First-principles data

Within DD-RSH-CAM, Al on the Sc site (AlSc) in monoclinic Ba<sub>6</sub>Sc<sub>2</sub>Al<sub>4</sub>O<sub>15</sub> in P2/c, No. 13 (remark: further charges may be stable) is found to have a trap level E<sub>t</sub> − E<sub>v</sub> (+/2+) of 1.66 eV, a trap depth E<sub>c</sub> − E<sub>t</sub> (+/2+) of 5.25 eV, a trap level E<sub>t</sub> − E<sub>v</sub> (0/+) of 2.08 eV, a trap depth E<sub>c</sub> − E<sub>t</sub> (0/+) of 4.83 eV, a trap level E<sub>t</sub> − E<sub>v</sub> (2-/0) of 6.17 eV and a trap depth E<sub>c</sub> − E<sub>t</sub> (2-/0) of 0.74 eV.
Rb2TlMoCl6 in P21/m was studied in r2SCAN+U+rVV10, where its volume per atom equals 30.4 Å³/atom.
Within PET-MAD-S 1.6 (machine-learned potential), Pb4SSe3 in Pmmm is found to have a minimum optical phonon frequency ω<sub>min</sub> at the Γ point (imaginary modes negative) of -45.81 cm^-1.
A free-standing 2D crystal of orthorhombic In<sub>3</sub>GaSe<sub>3</sub>S in Pmc2<sub>1</sub>, No. 26 (1 layer) was studied in rVV10, where its energy of cleavage equals 0.31 J m⁻².
Within r²SCAN, the (10-1) surface of Hf9Ta7N24 in Pm is found to have a γ<sub>surf</sub> of 2.02 J m⁻².
Within r2SCAN+rVV10, monoclinic Li<sub>3</sub>ErY<sub>2</sub>Te<sub>6</sub> in C2/m, No. 12 (remark: 4f levels left out) is found to have an E<sub>hull</sub> of 0.0 meV/atom, a mass density of 5.55 g cm⁻³ and an energy of formation including the spin-orbit interaction of -1.512 eV/atom.
TiRhZn2 in P21/m was studied in r²SCAN, where its imaginary part of the interband dielectric function at 0.5 eV equals 53, its imaginary part of the interband dielectric function at 0.75 eV equals 59, its imaginary part of the interband dielectric function at 1 eV equals 40, its imaginary part of the interband dielectric function at 1.25 eV equals 32, its imaginary part of the interband dielectric function at 1.5 eV equals 26 and its imaginary part of the interband dielectric function at 2 eV equals 18.
monoclinic K<sub>3</sub>BAs<sub>2</sub> in C2/c, No. 15 was studied in r2SCAN + spin-orbit coupling, where its intrinsic electrical conductivity in the most conductive direction divided by the relaxation time at 900 K equals 0.00022 ×10¹⁸ per Ω m s, its second-highest principal conductivity over scattering time at 900 K without doping equals 0.00010 ×10¹⁸ per Ω m s and its smallest principal value of intrinsic σ/τ at 900 K equals 5.3e-05 ×10¹⁸ per Ω m s.
orthorhombic SiSe (silicon monoselenide) in Cmc2<sub>1</sub>, No. 36 was studied in r2SCAN+rVV10 and r2SCAN, where its maximum longitudinal piezoelectric coefficient e<sub>33</sub>* equals 0.50 C/m2, its maximum longitudinal piezoelectric coefficient d<sub>33</sub>* equals 4.4 pC/N, its largest shear piezoelectric strain coefficient equals 8.1 pC/N, its magnitude of the hydrostatic piezoelectric coefficient d<sub>h</sub> equals 10.5 pC/N, its max. longitudinal piezo voltage constant g equals 32.4 mV m/N and its max. thickness-mode k² equals 1.8 %.
Within r²SCAN, the (01-1) surface of Gd2Si2O7 in P-1 (ending in 3 O over O) is found to have a γ<sub>surf</sub> of 1.08 J m⁻².
Within EAM (force field), orthorhombic Zr<sub>2</sub>Fe<sub>2</sub>Al in Immm, No. 71 (+3% uniaxial strain along [100], other dimensions held) is found to have an E<sub>strain</sub> of 7.324 meV/atom and a tension-positive uniaxial stress of 4.657 GPa.
S on the Zn site (SZn) in orthorhombic Cd<sub>2</sub>ZnS<sub>3</sub> in Imm2, No. 44 (in the growth that favours it most) was studied in r2SCAN with HSE06 band edges, where its midgap formation energy equals 2.24 eV.